Computed values

At the RPBE level, LaPd3Se4 (space group #223) shows an E_ads of OH (RPBE) of -0.33 eV, an E_ads of OOH (RPBE) of 2.96 eV and a ΔE_OH* − ΔE_OOH* calculated with RPBE of -3.298 eV.